Simulation summary

| Formula | Symmetry | Theory | Remark | Theoretical minimum direct energy gap [eV] |
|---|---|---|---|---|
| BaNd2CuO5 | P4/mbm | DFT (r2SCAN) | 4f levels left out | 2.48 |